Simulation summary

With r2SCAN with HSE06 band edges, we obtain for CuAuIn₂S₄ (Fmm2) (remark: only lower bounds) an n-type Fermi-level limit below the conduction band edge of 0.68 eV.